Computed values

Task: estimate the rev-vdW-DF2 result for orthorhombic ScVO₂Cl₂ (Pmm2, No. 25) (remark: doubtful: it includes the strain energy of another functional's geometry).
Answer: energy relative to the composition-weighted average of ScOCl and VOCl in their Pmmn forms 21.29 meV per atom